Calculated properties

* Rb₂UBr₆ in #225, (001) biaxial strain, ε∥ = +4.5%, ε⊥ = 0: v2-sregTM (remark: doubtful) density of electronic states g(E) within roughly 0.2 eV on either side of the Fermi level 1.022 states/eV per atom, near-EF spin polarization 100 %
* Mg₃SnS₄ in #123, [100], [001] shear strain component = +1.8%: r²SCAN-L density of electronic states g(E) within roughly 0.2 eV on either side of the Fermi level 0.019 states/eV per atom, strain energy per atom 0.746 meV per atom, shear component of the stress tensor 0.686 GPa
* V₈Nb in #139: GGA-PBEsol density of electronic states g(E) within roughly 0.2 eV on either side of the Fermi level 1.592 states/eV per atom
* RhAl₃ in #194, in the CoAl₃ lattice: MS-B86bl density of electronic states g(E) within roughly 0.2 eV on either side of the Fermi level 0.197 states/eV per atom